Simulation summary

Calculations on electron carriers in ThAs2 (Pnma) with r2SCAN + spin-orbit coupling (remark: The undoped crystal's own electrons and holes change the coefficient by 10 μV/K or more up to 10²⁰ per cm³ at 300 K, up to 10²⁰ at 600 K and up to 10²⁰ at 900 K, and the second set's often at heavier doping and lower temperature too. Those values, of which some even have their sign reversed, hang on the overlap, and on giving electrons and holes the same relaxation time. r2SCAN can close a real gap. HSE06 gives these bands no gap) yield an absolute Seebeck coefficient S(T = 900 K) at doping level N = 1e+18 cm⁻³ of 25 μV/K, an absolute Seebeck coefficient S(T = 900 K) at doping level N = 1e+19 cm⁻³ of 23 μV/K, an absolute Seebeck coefficient S(T = 900 K) at doping level N = 1e+20 cm⁻³ of -4 μV/K and an absolute Seebeck coefficient S(T = 900 K) at doping level N = 1e+21 cm⁻³ of -72 μV/K.
With r2SCAN + spin-orbit coupling, we obtain for electron carriers in InVO8Se2 (Pm) an absolute Seebeck coefficient S(T = 900 K) at doping level N = 1e+18 cm⁻³ of -772 μV/K, an absolute Seebeck coefficient S(T = 900 K) at doping level N = 1e+19 cm⁻³ of -573 μV/K, an absolute Seebeck coefficient S(T = 900 K) at doping level N = 1e+20 cm⁻³ of -374 μV/K and an absolute Seebeck coefficient S(T = 900 K) at doping level N = 1e+21 cm⁻³ of -167 μV/K.
With r2SCAN + spin-orbit coupling, we obtain for electron carriers in Cd4MgTe5 (R3m) an absolute Seebeck coefficient S(T = 900 K) at doping level N = 1e+18 cm⁻³ of -366 μV/K, an absolute Seebeck coefficient S(T = 900 K) at doping level N = 1e+19 cm⁻³ of -182 μV/K and an absolute Seebeck coefficient S(T = 900 K) at doping level N = 1e+20 cm⁻³ of -58 μV/K.
Calculations on p-type transport in LaSiP3 (P21/c) with HSE06 + spin-orbit coupling yield an absolute Seebeck coefficient S(T = 900 K) at doping level N = 1e+18 cm⁻³ of 722 μV/K, an absolute Seebeck coefficient S(T = 900 K) at doping level N = 1e+19 cm⁻³ of 536 μV/K, an absolute Seebeck coefficient S(T = 900 K) at doping level N = 1e+20 cm⁻³ of 337 μV/K and an absolute Seebeck coefficient S(T = 900 K) at doping level N = 1e+21 cm⁻³ of 139 μV/K.
With r2SCAN + spin-orbit coupling, we obtain for p-type transport in ZrGeTe4 (Cmc21) (remark: The undoped crystal's own electrons and holes change the coefficient by 10 μV/K or more up to 10¹⁹ per cm³ at 600 K and up to 10¹⁹ at 900 K, and the second set's often at heavier doping and lower temperature too. Those values, of which some even have their sign reversed, hang on the gap, and on giving electrons and holes the same relaxation time. r2SCAN usually makes a gap too narrow. HSE06 gives these bands a gap of 0.62 eV) an absolute Seebeck coefficient S(T = 900 K) at doping level N = 1e+18 cm⁻³ of -7 μV/K, an absolute Seebeck coefficient S(T = 900 K) at doping level N = 1e+19 cm⁻³ of 150 μV/K, an absolute Seebeck coefficient S(T = 900 K) at doping level N = 1e+20 cm⁻³ of 225 μV/K and an absolute Seebeck coefficient S(T = 900 K) at doping level N = 1e+21 cm⁻³ of 91 μV/K.
Calculations on electron carriers in Al2Ca4Si2O11 (C2) with HSE06 + spin-orbit coupling yield an absolute Seebeck coefficient S(T = 900 K) at doping level N = 1e+18 cm⁻³ of -544 μV/K, an absolute Seebeck coefficient S(T = 900 K) at doping level N = 1e+19 cm⁻³ of -348 μV/K and an absolute Seebeck coefficient S(T = 900 K) at doping level N = 1e+20 cm⁻³ of -167 μV/K.
With r2SCAN + spin-orbit coupling, we obtain for p-type transport in C2H9NO6P2 (P-1) an absolute Seebeck coefficient S(T = 900 K) at doping level N = 1e+18 cm⁻³ of 781 μV/K, an absolute Seebeck coefficient S(T = 900 K) at doping level N = 1e+19 cm⁻³ of 582 μV/K, an absolute Seebeck coefficient S(T = 900 K) at doping level N = 1e+20 cm⁻³ of 384 μV/K and an absolute Seebeck coefficient S(T = 900 K) at doping level N = 1e+21 cm⁻³ of 188 μV/K.
Calculations on p-type transport in Cu2BaGeSeS3 (P1) with HSE06 + spin-orbit coupling yield an absolute Seebeck coefficient S(T = 900 K) at doping level N = 1e+18 cm⁻³ of 581 μV/K, an absolute Seebeck coefficient S(T = 900 K) at doping level N = 1e+19 cm⁻³ of 384 μV/K, an absolute Seebeck coefficient S(T = 900 K) at doping level N = 1e+20 cm⁻³ of 196 μV/K and an absolute Seebeck coefficient S(T = 900 K) at doping level N = 1e+21 cm⁻³ of 62 μV/K.
Calculations on electron carriers in SnRb2As2 (Ibam) with HSE06 + spin-orbit coupling yield an absolute Seebeck coefficient S(T = 900 K) at doping level N = 1e+18 cm⁻³ of -638 μV/K, an absolute Seebeck coefficient S(T = 900 K) at doping level N = 1e+19 cm⁻³ of -445 μV/K, an absolute Seebeck coefficient S(T = 900 K) at doping level N = 1e+20 cm⁻³ of -280 μV/K and an absolute Seebeck coefficient S(T = 900 K) at doping level N = 1e+21 cm⁻³ of -147 μV/K.
With r2SCAN + spin-orbit coupling, we obtain for p-type transport in brucite MgO2H2 an absolute Seebeck coefficient S(T = 900 K) at doping level N = 1e+18 cm⁻³ of 888 μV/K, an absolute Seebeck coefficient S(T = 900 K) at doping level N = 1e+19 cm⁻³ of 690 μV/K, an absolute Seebeck coefficient S(T = 900 K) at doping level N = 1e+20 cm⁻³ of 492 μV/K and an absolute Seebeck coefficient S(T = 900 K) at doping level N = 1e+21 cm⁻³ of 295 μV/K.
With r2SCAN + spin-orbit coupling, we obtain for electrons in Cu2HgSnSeS3 (Cm) (remark: The undoped crystal's own electrons and holes change the coefficient by 10 μV/K or more up to 10¹⁸ per cm³ at 300 K, up to 10¹⁹ at 600 K and up to 10¹⁹ at 900 K, and the second set's often at heavier doping and lower temperature too. Those values hang on the gap, and on giving electrons and holes the same relaxation time. r2SCAN usually makes a gap too narrow. HSE06 gives these bands a gap of 0.62 eV) an absolute Seebeck coefficient S(T = 900 K) at doping level N = 1e+18 cm⁻³ of -51 μV/K, an absolute Seebeck coefficient S(T = 900 K) at doping level N = 1e+19 cm⁻³ of -71 μV/K and an absolute Seebeck coefficient S(T = 900 K) at doping level N = 1e+20 cm⁻³ of -110 μV/K.
With HSE06 + spin-orbit coupling, we obtain for p-type transport in HgMg2Te3 (Cc) an absolute Seebeck coefficient S(T = 900 K) at doping level N = 1e+18 cm⁻³ of 660 μV/K, an absolute Seebeck coefficient S(T = 900 K) at doping level N = 1e+19 cm⁻³ of 462 μV/K, an absolute Seebeck coefficient S(T = 900 K) at doping level N = 1e+20 cm⁻³ of 268 μV/K and an absolute Seebeck coefficient S(T = 900 K) at doping level N = 1e+21 cm⁻³ of 101 μV/K.
Calculations on holes in Be2SiO4 (R-3) with r2SCAN + spin-orbit coupling yield an absolute Seebeck coefficient S(T = 900 K) at doping level N = 1e+18 cm⁻³ of 833 μV/K, an absolute Seebeck coefficient S(T = 900 K) at doping level N = 1e+19 cm⁻³ of 634 μV/K, an absolute Seebeck coefficient S(T = 900 K) at doping level N = 1e+20 cm⁻³ of 436 μV/K and an absolute Seebeck coefficient S(T = 900 K) at doping level N = 1e+21 cm⁻³ of 238 μV/K.
With r2SCAN + spin-orbit coupling, we obtain for holes in alpha-PbF2 (Pnma) an absolute Seebeck coefficient S(T = 900 K) at doping level N = 1e+18 cm⁻³ of 810 μV/K, an absolute Seebeck coefficient S(T = 900 K) at doping level N = 1e+19 cm⁻³ of 611 μV/K, an absolute Seebeck coefficient S(T = 900 K) at doping level N = 1e+20 cm⁻³ of 414 μV/K and an absolute Seebeck coefficient S(T = 900 K) at doping level N = 1e+21 cm⁻³ of 224 μV/K.
Calculations on p-type transport in Ba8As5F (I-4) with r2SCAN + spin-orbit coupling (remark: The undoped crystal's own electrons and holes change the coefficient by 10 μV/K or more up to 10¹⁸ per cm³ at 900 K, and the second set's often at heavier doping and lower temperature too. Those values hang on the gap, and on giving electrons and holes the same relaxation time. r2SCAN usually makes a gap too narrow. HSE06 gives these bands a gap of 1.40 eV) yield an absolute Seebeck coefficient S(T = 900 K) at doping level N = 1e+18 cm⁻³ of 620 μV/K, an absolute Seebeck coefficient S(T = 900 K) at doping level N = 1e+19 cm⁻³ of 497 μV/K, an absolute Seebeck coefficient S(T = 900 K) at doping level N = 1e+20 cm⁻³ of 302 μV/K and an absolute Seebeck coefficient S(T = 900 K) at doping level N = 1e+21 cm⁻³ of 125 μV/K.
Calculations on holes in rock-salt CaSe (Fm-3m) with HSE06 + spin-orbit coupling yield an absolute Seebeck coefficient S(T = 900 K) at doping level N = 1e+18 cm⁻³ of 629 μV/K, an absolute Seebeck coefficient S(T = 900 K) at doping level N = 1e+19 cm⁻³ of 432 μV/K, an absolute Seebeck coefficient S(T = 900 K) at doping level N = 1e+20 cm⁻³ of 240 μV/K and an absolute Seebeck coefficient S(T = 900 K) at doping level N = 1e+21 cm⁻³ of 98 μV/K.
Calculations on p-type transport in PbSbO2Cl (Cmcm) with HSE06 + spin-orbit coupling yield an absolute Seebeck coefficient S(T = 900 K) at doping level N = 1e+18 cm⁻³ of 720 μV/K, an absolute Seebeck coefficient S(T = 900 K) at doping level N = 1e+19 cm⁻³ of 522 μV/K, an absolute Seebeck coefficient S(T = 900 K) at doping level N = 1e+20 cm⁻³ of 325 μV/K and an absolute Seebeck coefficient S(T = 900 K) at doping level N = 1e+21 cm⁻³ of 144 μV/K.
With r2SCAN + spin-orbit coupling, we obtain for electron carriers in AlMg2AgSe4 (I-42m) an absolute Seebeck coefficient S(T = 900 K) at doping level N = 1e+18 cm⁻³ of -431 μV/K, an absolute Seebeck coefficient S(T = 900 K) at doping level N = 1e+19 cm⁻³ of -239 μV/K and an absolute Seebeck coefficient S(T = 900 K) at doping level N = 1e+20 cm⁻³ of -88 μV/K.
With r2SCAN + spin-orbit coupling, we obtain for electron carriers in BiLaCaSrO6 (Pc) an absolute Seebeck coefficient S(T = 900 K) at doping level N = 1e+18 cm⁻³ of -710 μV/K, an absolute Seebeck coefficient S(T = 900 K) at doping level N = 1e+19 cm⁻³ of -512 μV/K, an absolute Seebeck coefficient S(T = 900 K) at doping level N = 1e+20 cm⁻³ of -318 μV/K and an absolute Seebeck coefficient S(T = 900 K) at doping level N = 1e+21 cm⁻³ of -146 μV/K.
Calculations on electrons in Ag2ZnSiTe4 (I-42m) with r2SCAN + spin-orbit coupling (remark: The undoped crystal's own electrons and holes change the coefficient by 10 μV/K or more up to 10¹⁸ per cm³ at 600 K and up to 10¹⁹ at 900 K, and the second set's often at heavier doping and lower temperature too. Those values hang on the gap, and on giving electrons and holes the same relaxation time. r2SCAN usually makes a gap too narrow. HSE06 gives these bands a gap of 0.75 eV) yield an absolute Seebeck coefficient S(T = 900 K) at doping level N = 1e+18 cm⁻³ of -181 μV/K, an absolute Seebeck coefficient S(T = 900 K) at doping level N = 1e+19 cm⁻³ of -280 μV/K and an absolute Seebeck coefficient S(T = 900 K) at doping level N = 1e+20 cm⁻³ of -173 μV/K.
Calculations on p-type transport in ZnCd2MgSe4 (I-4) with HSE06 + spin-orbit coupling yield an absolute Seebeck coefficient S(T = 900 K) at doping level N = 1e+18 cm⁻³ of 691 μV/K, an absolute Seebeck coefficient S(T = 900 K) at doping level N = 1e+19 cm⁻³ of 493 μV/K, an absolute Seebeck coefficient S(T = 900 K) at doping level N = 1e+20 cm⁻³ of 300 μV/K and an absolute Seebeck coefficient S(T = 900 K) at doping level N = 1e+21 cm⁻³ of 137 μV/K.
With HSE06 + spin-orbit coupling, we obtain for electron carriers in Bi2YLi3 (P-3m1) an absolute Seebeck coefficient S(T = 900 K) at doping level N = 1e+18 cm⁻³ of -24 μV/K, an absolute Seebeck coefficient S(T = 900 K) at doping level N = 1e+19 cm⁻³ of -26 μV/K, an absolute Seebeck coefficient S(T = 900 K) at doping level N = 1e+20 cm⁻³ of -44 μV/K and an absolute Seebeck coefficient S(T = 900 K) at doping level N = 1e+21 cm⁻³ of -90 μV/K.
Calculations on electrons in La3Zn2Sb3O14 (R-3m) with HSE06 + spin-orbit coupling yield an absolute Seebeck coefficient S(T = 900 K) at doping level N = 1e+18 cm⁻³ of -510 μV/K, an absolute Seebeck coefficient S(T = 900 K) at doping level N = 1e+19 cm⁻³ of -314 μV/K and an absolute Seebeck coefficient S(T = 900 K) at doping level N = 1e+20 cm⁻³ of -137 μV/K.
Calculations on electron carriers in AgCuB2F8 (P-3m1) with HSE06 + spin-orbit coupling yield an absolute Seebeck coefficient S(T = 900 K) at doping level N = 1e+18 cm⁻³ of -587 μV/K, an absolute Seebeck coefficient S(T = 900 K) at doping level N = 1e+19 cm⁻³ of -389 μV/K, an absolute Seebeck coefficient S(T = 900 K) at doping level N = 1e+20 cm⁻³ of -200 μV/K and an absolute Seebeck coefficient S(T = 900 K) at doping level N = 1e+21 cm⁻³ of -60 μV/K.
Calculations on holes in Cu2InAlSe2S2 (P1) with HSE06 + spin-orbit coupling yield an absolute Seebeck coefficient S(T = 900 K) at doping level N = 1e+18 cm⁻³ of 747 μV/K, an absolute Seebeck coefficient S(T = 900 K) at doping level N = 1e+19 cm⁻³ of 549 μV/K, an absolute Seebeck coefficient S(T = 900 K) at doping level N = 1e+20 cm⁻³ of 354 μV/K and an absolute Seebeck coefficient S(T = 900 K) at doping level N = 1e+21 cm⁻³ of 177 μV/K.
With r2SCAN + spin-orbit coupling, we obtain for p-type transport in zavaritskite (BiOF) (P4/nmm) an absolute Seebeck coefficient S(T = 900 K) at doping level N = 1e+18 cm⁻³ of 808 μV/K, an absolute Seebeck coefficient S(T = 900 K) at doping level N = 1e+19 cm⁻³ of 610 μV/K, an absolute Seebeck coefficient S(T = 900 K) at doping level N = 1e+20 cm⁻³ of 412 μV/K and an absolute Seebeck coefficient S(T = 900 K) at doping level N = 1e+21 cm⁻³ of 219 μV/K.
With HSE06 + spin-orbit coupling, we obtain for p-type transport in O1-NiO2 (P-3m1) an absolute Seebeck coefficient S(T = 900 K) at doping level N = 1e+18 cm⁻³ of 841 μV/K and an absolute Seebeck coefficient S(T = 900 K) at doping level N = 1e+21 cm⁻³ of 248 μV/K.
With r2SCAN + spin-orbit coupling, we obtain for electron carriers in BiAuNa2 (Cmcm) (remark: The undoped crystal's own electrons and holes change the coefficient by 10 μV/K or more up to 10¹⁸ per cm³ at 300 K, up to 10¹⁹ at 600 K and up to 10²⁰ at 900 K, and the second set's often at heavier doping and lower temperature too. Those values hang on the gap, and on giving electrons and holes the same relaxation time. r2SCAN usually makes a gap too narrow. HSE06 gives these bands a gap of 0.39 eV) an absolute Seebeck coefficient S(T = 900 K) at doping level N = 1e+18 cm⁻³ of -7 μV/K, an absolute Seebeck coefficient S(T = 900 K) at doping level N = 1e+19 cm⁻³ of -69 μV/K, an absolute Seebeck coefficient S(T = 900 K) at doping level N = 1e+20 cm⁻³ of -190 μV/K and an absolute Seebeck coefficient S(T = 900 K) at doping level N = 1e+21 cm⁻³ of -85 μV/K.
With HSE06 + spin-orbit coupling, we obtain for electron carriers in CdMgTe2 (P-4m2) an absolute Seebeck coefficient S(T = 900 K) at doping level N = 1e+18 cm⁻³ of -403 μV/K, an absolute Seebeck coefficient S(T = 900 K) at doping level N = 1e+19 cm⁻³ of -215 μV/K and an absolute Seebeck coefficient S(T = 900 K) at doping level N = 1e+20 cm⁻³ of -91 μV/K.
With r2SCAN + spin-orbit coupling, we obtain for holes in Al4GeS7 (Pmn21) an absolute Seebeck coefficient S(T = 900 K) at doping level N = 1e+18 cm⁻³ of 787 μV/K, an absolute Seebeck coefficient S(T = 900 K) at doping level N = 1e+19 cm⁻³ of 588 μV/K, an absolute Seebeck coefficient S(T = 900 K) at doping level N = 1e+20 cm⁻³ of 390 μV/K and an absolute Seebeck coefficient S(T = 900 K) at doping level N = 1e+21 cm⁻³ of 187 μV/K.
Calculations on electron carriers in MgSr3Sb2O9 (P-3m1) with r2SCAN + spin-orbit coupling yield an absolute Seebeck coefficient S(T = 900 K) at doping level N = 1e+18 cm⁻³ of -485 μV/K, an absolute Seebeck coefficient S(T = 900 K) at doping level N = 1e+19 cm⁻³ of -290 μV/K and an absolute Seebeck coefficient S(T = 900 K) at doping level N = 1e+20 cm⁻³ of -120 μV/K.
Calculations on electrons in CaP (P-62m) with r2SCAN + spin-orbit coupling (remark: The undoped crystal's own electrons and holes change the coefficient by 10 μV/K or more up to 10¹⁸ per cm³ at 600 K and up to 10¹⁹ at 900 K, and the second set's often at heavier doping and lower temperature too. Those values hang on the gap, and on giving electrons and holes the same relaxation time. r2SCAN usually makes a gap too narrow. HSE06 gives these bands a gap of 0.97 eV) yield an absolute Seebeck coefficient S(T = 900 K) at doping level N = 1e+18 cm⁻³ of -205 μV/K, an absolute Seebeck coefficient S(T = 900 K) at doping level N = 1e+19 cm⁻³ of -430 μV/K, an absolute Seebeck coefficient S(T = 900 K) at doping level N = 1e+20 cm⁻³ of -301 μV/K and an absolute Seebeck coefficient S(T = 900 K) at doping level N = 1e+21 cm⁻³ of -147 μV/K.